Crystal	Space group	Theory	Remark	Result
manganese vanadium telluride (MnVTe4)	P2/m	r2SCAN+rVV10	-	logarithmic volume derivative of the magnetic moment 0.48; bulk modulus 34.4 GPa
Mn-Ru-Al compound MnRu3Al2	Cmmm	r²SCAN	-	logarithmic volume derivative of the magnetic moment 1.65; bulk modulus 215 GPa
La4GeBi2	I-42d	r2SCAN+rVV10	-	logarithmic volume derivative of the magnetic moment 3.39; bulk modulus 50.0 GPa
half-doped LSMO (SrLaMn2O6)	I-42m	r2SCAN+U	-	logarithmic volume derivative of the magnetic moment 0.46; bulk modulus 181 GPa
Sr2CoSbN	P4/mmm	r²SCAN	-	logarithmic volume derivative of the magnetic moment 0.22; bulk modulus 58.5 GPa
Ba-Co-In compound BaCo2In3	Cmcm	r²SCAN	-	logarithmic volume derivative of the magnetic moment 0.59; bulk modulus 60.2 GPa
CaFe5As3	P21/m	r²SCAN	-	logarithmic volume derivative of the magnetic moment 0.64; bulk modulus 103 GPa
strontium iridium nitride (Sr2IrN2)	I4/mmm	r²SCAN	-	logarithmic volume derivative of the magnetic moment 1.09; bulk modulus 74.7 GPa
Ce-Pd-Ga compound CePdGa	Pnma	r²SCAN	-	logarithmic volume derivative of the magnetic moment 0.46; bulk modulus 84.1 GPa
Dy-Co-Sn compound DyCoSn	Pnma	r²SCAN	4f moments left out	logarithmic volume derivative of the magnetic moment 1.13; bulk modulus 76.8 GPa
Er-Mn-Ni compound ErMnNi4	F-43m	r²SCAN	4f moments left out	logarithmic volume derivative of the magnetic moment 0.35; bulk modulus 153 GPa
Y12Ru6In	Im-3	r²SCAN	-	logarithmic volume derivative of the magnetic moment 5.22; bulk modulus 60.2 GPa
W-Mo-Cr compound W4MoCr5	P4/mmm	r²SCAN	-	logarithmic volume derivative of the magnetic moment 21.2; bulk modulus 284 GPa
WTa2Se2S4	P3m1	r2SCAN+rVV10	-	logarithmic volume derivative of the magnetic moment 0.67; bulk modulus 36.0 GPa
Sc-Fe-Cu compound Sc2FeCu	P4/mmm	r²SCAN	-	logarithmic volume derivative of the magnetic moment 1.50; bulk modulus 79.9 GPa
barium lanthanum manganese sulfide (BaLaMn2S5)	P4/mmm	r²SCAN	-	logarithmic volume derivative of the magnetic moment 0.30; bulk modulus 59.3 GPa
TaMn2B4	Immm	r²SCAN	-	logarithmic volume derivative of the magnetic moment 1.35; bulk modulus 262 GPa
yttrium manganese telluride (Y6MnTe2)	P-62m	r2SCAN+rVV10	-	logarithmic volume derivative of the magnetic moment 0.40; bulk modulus 56.5 GPa
La-Sc compound LaSc3	P-6m2	r²SCAN	-	logarithmic volume derivative of the magnetic moment 1.12; bulk modulus 44.3 GPa
Mn-Co-Ru compound Mn2CoRu	P4/mmm	r²SCAN	-	logarithmic volume derivative of the magnetic moment 0.81; bulk modulus 194 GPa
magnesium cobalt rhodium boride (Mg2CoRh5B2)	P4/mbm	r²SCAN	-	logarithmic volume derivative of the magnetic moment 0.31; bulk modulus 197 GPa
EuPdSn	Pnma	r²SCAN	-	logarithmic volume derivative of the magnetic moment 0.03; bulk modulus 72.7 GPa
magnesium ruthenium oxide (MgRuO4)	Pnc2	r²SCAN	-	logarithmic volume derivative of the magnetic moment 0.76; bulk modulus 156 GPa
PrMnGe	P4/nmm	r²SCAN	4f moments left out	logarithmic volume derivative of the magnetic moment 0.41; bulk modulus 73.7 GPa
FeRhAs6	C2/m	r²SCAN	-	logarithmic volume derivative of the magnetic moment 2.47; bulk modulus 115 GPa
Ba2Co2Ge2N	P-1	r²SCAN	-	logarithmic volume derivative of the magnetic moment 2.47; bulk modulus 50.4 GPa
CoPd2Te4	C2/m	r²SCAN	-	logarithmic volume derivative of the magnetic moment 2.44; bulk modulus 68.8 GPa
Ba-Zn compound Ba3Zn2	P4/mmm	r²SCAN	-	logarithmic volume derivative of the magnetic moment 1.65; bulk modulus 16.5 GPa
Mn-Nb-Al compound Mn2NbAl	Fm-3m	r²SCAN	-	logarithmic volume derivative of the magnetic moment 1.25; bulk modulus 100 GPa
Fe-Co compound Fe4Co	I4/m	r²SCAN	-	logarithmic volume derivative of the magnetic moment 0.53; bulk modulus 183 GPa
strontium titanium iridium oxide (Sr6TiIr2O12)	C2/m	r²SCAN	-	logarithmic volume derivative of the magnetic moment 0.12
Al2CuIr2MnV2	P-4m2	r²SCAN	-	logarithmic volume derivative of the magnetic moment 1.73; bulk modulus 191 GPa